Calculated properties

BaSrCdTeO6 (Cm)
functional: r²SCAN
remark: doubtful
hole conductivity effective mass (directional harmonic mean): 2.072 m_0

CaAl2Te4 (Cccm, no. 66)
functional: GGA-PBEsol
hole conductivity effective mass (directional harmonic mean): 0.439 m_0
shear modulus (VRH average): 16.68 GPa
E_VRH: 42.16 GPa
Poisson's ratio from the Hill-averaged bulk and shear moduli: 0.264
vL (polycrystal): 3.323 km s⁻¹
transverse wave speed cT in a polycrystalline solid: 1.881 km s⁻¹

Li4Si2Se3S3 (P1, no. 1)
functional: LDA
hole conductivity effective mass (directional harmonic mean): 0.885 m_0
mixing energy relative to Li2SiS3 and Li2SiSe3 in the Cmc21 structure: 4.787 meV per atom

BaSrCaAs2 (Cmc2_1, no. 36)
functional: GGA-PBEsol
hole conductivity effective mass (directional harmonic mean): 0.522 m_0
shear modulus (VRH average): 17.70 GPa
E_VRH: 44.92 GPa
Poisson's ratio from the Hill-averaged bulk and shear moduli: 0.269
vL (polycrystal): 3.636 km s⁻¹